Simulation summary

* MgSc2Pd4Sn (R-3m), (11-20) surface, 4.6 Å film: PBEsol work function φ 3.8 eV
* ScMn6Si6 (P6/mmm), (10-11) surface: r2SCAN work function φ 4.7 eV
* (0001) Hg6Pd2S6Ta3 surface (P321): r2SCAN work function φ 4.5 eV
* Zr2VAl3 (R-3m), (02-21) surface: r2SCAN work function φ 3.7 eV